Calculated properties

Within PET-MAD-S 1.6+D3(BJ) (machine-learned potential), rubidium mercury indium selenide (RbHg2InSe4) in I222, orthorhombic is found to have a lowest ω_opt(Γ) (< 0 if imaginary) of 23.19 1/cm.
Within LDA, Pt2Te2ClF3 in P1, triclinic is found to have a ΔEf of -1.1 eV/atom.
Within r²SCAN, CoIr2Ga4 in R-3m is found to have a Co 3d contribution to N(EF) in states per eV per Co atom of 0.91, an Ir 5d contribution to N(EF) in states per eV per Ir atom of 0.37, a Ga 4s contribution to N(EF) in states per eV per Ga atom of 0.029 and a Ga 4p contribution to N(EF) in states per eV per Ga atom of 0.21.
Within HSE, Be on In's site next to C on P's site in zinc-blende InP in F-43m (remark: Be_In–C_P(+3) has rearranged away from the named sites) is found to have a metastable ε(+2/+3) − Ev of 0.35 eV and a metastable Ec − ε(+2/+3) of 1.00 eV.
The (001) face of Ge2Si in C2, monoclinic (H-terminated 12.1 Å slab) was studied in GGA-PBEsol, where its surface ionization potential (IP) equals 5.1 eV.
The (0001) face of iron titanium sulfide (FeTi3S6) in P-31c, trigonal (terminated by 3 S over FeTi2) was studied in r²SCAN, where its work function Φ equals 5.7 eV.
manganese rhodium selenide (Mn3Rh3Se8) in R-3m, rhombohedral was studied in r²SCAN, where its EFG Vzz (Rh) equals -2.64 ×10²¹ V/m² and its (Vxx − Vyy)/Vzz at the Rh site equals 0.74.
Within HSE, Hg3SbAsS3 in P21/c is found to have a calculated minimum vertical gap between the valence and conduction bands of 2.07 eV, a calculated Eg^SOC of 1.94 eV and a calculated lowest direct energy gap with spin–orbit effects of 2.03 eV.
Within r2SCAN+rVV10, SnNaBrCl2 in P21/m, monoclinic is found to have an EFG Vzz (Br) of -4.94 ×10²¹ V/m², a (Vxx − Vyy)/Vzz at the Br site of 0.82, a magnitude of CQ(Br) of 36.9 MHz and a highest Br NQR frequency of 20.4 MHz.
Within r²SCAN, the Ba-Ru-In compound BaRuIn3 in Pm-3m, cubic is found to have a unit-cell parameter a of 5.185 Å.
the Cu-Ag-Au compound Cu3Ag2Au4 in C2/m, monoclinic was studied in r²SCAN, where its ΔEf equals 0.0 eV/atom.
Within HSE, thallium bismuth cobalt chloride (TlBiCoCl6) in P312, trigonal is found to have a calculated E_gap of 3.7 eV.
Within r2SCAN+rVV10, Cd and Ga on each other's sites in GaCdSbS in R3m, rhombohedral (charge: 0) is found to have an energy cost of swapping two nearby atoms of 1.26 eV.
NaZr2TiF11 in C2/m was studied in r2SCAN+U, where its μ_0M_s equals 0.11 T.
Within r2SCAN+rVV10, Ir(001) deposited on rhombohedral perovskite-structured LaAlO3(11−20) (remark: this method failed a lab check: a work of adhesion's change between two substrates) is found to have a work of separation W_sep of 1.77 J/m², a work of adhesion (capped at twice the metal surface energy) of 1.77 J/m² and a Young's contact angle of 120 deg.
Within r2SCAN+U, TiNiFrOF5 in Imma, orthorhombic is found to have a calculated minimum vertical gap between the valence and conduction bands of 3.64 eV and a calculated Eg^SOC of 3.57 eV.